First-principles data

orthorhombic BeCd3Te4 (space group Cmc2_1, No. 36) by AMSET (on r2SCAN's bands) => electron mobility μn in the solar cell 401.4 cm²/(V s), hole mobility in the cell 39.3 cm²/(V s)